First-principles data

1. tricalcium aluminate [I4/mmm, no. 139], sulfur substitutional on oxygen (next to 1 Al), substitution level 1/30: HSE06 computed widest gap near the Fermi level 4.220 eV, computed gap between filled and empty levels 4.220 eV
2. TaNb2VTe8 [R3m, no. 160]: HSE06 computed band gap 0.00 eV